DFT results

Crystal & Space group & Case & Method & Median free path (heat carriers) [nm] & Median speed (heat carriers) [km/s] & Median lifetime (heat carriers) [ps] \\
\hline
In3PS3 & Pmn21 & at 300 K & r²SCAN+rVV10 & 29 & 1.7 & 18 \\
LiRaYS3 & Cmcm & at 300 K & r²SCAN & 17 & 2.3 & 12 \\
Zr$_{3}$WN$_{6}$ & #36 & at 600 kelvin & r²SCAN & 18 & 3.2 & 5.0 \\
strontium selenogallate & #66 & at 300 kelvin & r²SCAN+rVV10 & 27 & 1.9 & 14 \\
AgV2O6 & P-1 & at 600 K & r²SCAN & 3.5 & 2.9 & 1.6 \\
barium bismuth oxyborate & #11 & at 300 kelvin & r²SCAN & 15 & 1.9 & 8.0 \\
SrMnAsF & #129 & at 300 kelvin & r²SCAN & 26 & 2.4 & 9.9 \\
ScNbPd$_{2}$Sn$_{2}$ & #31 & at 300 kelvin & r²SCAN & 93 & 2.5 & 30 \\
SrZrWO6 & P-31c & at 300 K & r²SCAN & 18 & 2.4 & 6.9 \\
CaMg$_{6}$ZnO$_{8}$ & #123 & at 300 kelvin & r²SCAN & 70 & 5.2 & 16 \\
MgSiS3 & P21/m & at 600 K & r²SCAN+rVV10 & 15 & 3.1 & 3.9 \\
Sr$_{2}$YOsO$_{6}$ & #14 & at 300 kelvin & r²SCAN & 27 & 2.9 & 9.1 \\
Sc$_{3}$RhO$_{6}$ & #148 & at 300 kelvin & r²SCAN & 73 & 3.9 & 17 \\
vanadium(IV) oxide(M) & - & at 300 kelvin & r²SCAN+U & 4.5 & 4.1 & 1.2 \\
Na$_{2}$ZnGeO$_{4}$ & #7 & at 600 kelvin & r²SCAN & 25 & 2.9 & 7.1 \\
Cr$_{4}$SnSe$_{8}$ & #216 & at 300 kelvin & r²SCAN & 100 & 2.0 & 37 \\
Ba2ZnHfS5 & Cmc21 & at 600 K & r²SCAN+rVV10 & 12 & 2.0 & 5.6 \\
CaMg30VO32 & P4/mmm & at 300 K & r²SCAN+U & 170 & 6.1 & 29 \\
SrGa$_{2}$P$_{2}$ & #194 & at 600 kelvin & r²SCAN & 22 & 2.8 & 9.1 \\
CoVO$_{3}$ & #2 & at 300 kelvin & r²SCAN+U & 41 & 3.7 & 8.8 \\
Ba$_{6}$TeSe$_{3}$S$_{2}$ & #12 & at 300 kelvin & r²SCAN+rVV10 & 38 & 1.8 & 18 \\
Ni2Co(PO4)2 & P21 & at 300 K & r²SCAN+U & 39 & 3.3 & 9.9 \\
YAl$_{7}$N$_{8}$ & #8 & at 300 kelvin & r²SCAN & 120 & 4.6 & 27 \\
CdSnAsP & Cc & at 300 K & r²SCAN+rVV10 & 340 & 2.2 & 150 \\